Simulation summary

| Crystal | Symmetry | System | Theory | NH₃ adsorption energy at a metal or metalloid cation site [eV] |
|---|---|---|---|---|
| VIn₃O₆ | #148 | (11-23) slab | DFT (r2SCAN) | -1.42 |